Simulation summary

Within DFT (r2SCAN), AgVMoTeO8 (#13) is found to have a volume of the unit cell of 326.2 Å³ and a number of atoms in the cell of 24.
Within rev-vdW-DF2, AlB (#166) is found to have a volume of the unit cell (hexagonal axes) of 129.2 Å³ and a number of formula units Z of 6.
Within DFT (r2SCAN), MgTiPd2 (#123) is found to have a unit cell volume of 64.04 Å³, a number of formula units Z of 1 and a volume per atom of 16.01 Å³.
Al4As3Sb (#6) was studied in DFT (PBEsol), where its conventional cell volume equals 195.3 Å³ and its number of atoms in the cell equals 8.